Simulation summary

crystal	space group	case	theory	remark	result	observed
NbO2(OCN)	P21	-	r2SCAN, of the electrons alone	-	index of refraction (n) 1.929; birefringence Δn 0.265	-
potassium tribromide	No. 140	-	r2SCAN+rVV10	-	density 3.42 g/cm³; cohesive energy 2.32 eV/atom	-
rock-salt scandium mononitride	-	(001) slab, 8.9 Å thick layer	DFT (PBEsol)	-	electronic DOS in a window of about ±0.2 eV centered on the Fermi energy 0.016 states/eV per atom	-
RhSbO₄	No. 109	-	DFT (PBE)	-	magnetic moment 0.0 μB/atom	-
GaAlAs2	P3m1	-	HSE06@PBE	-	calculated direct band gap 1.464 eV	-
GaAlNP	No. 156	neutral N vacancy (next to 4 Al), (0001) biaxial strain ε = -1% (indexed on the ordered crystal's axes), 32 atoms per cell, elemental reference states	DFT-LDA	doubtful	energy of formation 5.0 eV	-
GaAlO₃	No. 160	+1% (0001) biaxial strain	r2SCAN+D3(BJ)	-	directionally averaged hole effective mass (harmonic mean) 0.838 m_0; energy relative to the unstrained structure -0.305 meV atom⁻¹; mean in-plane stress (negative in compression) -0.917 GPa	-
GeSi₃	No. 156	-3% (0001) biaxial strain	r2SCAN meta-GGA	-	a 3.750 Å; cell parameter along the c axis 6.454 Å; density 3.315 g/cm³; ⟨d_NN⟩ 2.326 Å; shortest Ge–neighbor distance in the first coordination shell 2.336 Å; largest Ge–ligand distance in the first coordination shell 2.400 Å	-
BaCuZnAs₂	No. 119	-	r2SCAN meta-GGA	-	mean atomic volume 22 Å^3/atom	-
CaInAlP₂	No. 186	-	r2SCAN meta-GGA	-	density 3.52 g/cm³; formation energy ΔE_cp relative to the most competing phases 51 meV atom⁻¹; cohesive energy 3.80 eV/atom	-
BaBeH₄	No. 137	-	r2SCAN meta-GGA	-	formation energy -0.5 eV/atom	-
rock-salt PbTe	Fm-3m	-	DFT-LDA	doubtful	Grüneisen constant γ at 300 K 1.988	Grüneisen parameter = 2.03 (rocksalt, X-ray diffraction)
α-PbO2-type germanium oxide	-	-	r2SCAN meta-GGA	-	calculated energy gap 2.8 eV	GeO2 (rutile, P42/mnm): band gap = 4.68 eV
TaSbO₄F₂	No. 24	-	r2SCAN meta-GGA	-	magnetic moment 0.0 μB/atom	-
SrCd2Si2	I4/mmm	-	DFT (PBEsol)	-	density 5.582 g/cm³; ⟨d_NN⟩ 2.710 Å; a 4.507 Å; cell parameter along the c axis 10.80 Å; mean Si-site bond distance (CN = 5) 2.646 Å	-
InB₂P₃	No. 119	-	DFT (PBEsol)	-	frequency of the lowest Γ-point optical mode (negative values denote imaginary frequencies) 83.17 1/cm	-
K₂PtS₂	No. 71	-	r2SCAN+rVV10	-	calculated smallest valence-to-conduction band separation at the same k-point 2.15 eV	-
HfZnP₂	No. 156	-	HSE06 hybrid DFT	-	calculated energy gap 0.0 eV	-
Mo7P	Pm-3	-	DFT (PBE)	-	magnetic moment 0.0 μB/atom	-
Li3BiO4	P2/c	-	DFT (PBE)	-	density 5.73 g/cm³; formation energy ΔE_cp relative to the most competing phases -30 meV atom⁻¹; cohesive energy 4.01 eV/atom	-
Na₂ZnSiS₄	No. 7	-	DFT (PBEsol)	-	magnetic moment 0.0 μB/atom	-
InGaAl₂O₆	No. 164	Ti dopant on an Al site, 1 of 8 replaced	PET-OMat-S (machine-learned potential)	-	substitutional energy 0.5 eV	-
gadolinium dichloride	No. 160	-	r2SCAN+rVV10	-	formation energy -2.4 eV/atom	-
Cs₄HgCdTe₂	No. 166	under biaxial strain of +2% in the (0001) plane, other dimensions fixed	HSE06@PBE	-	calculated direct band gap 2.369 eV	-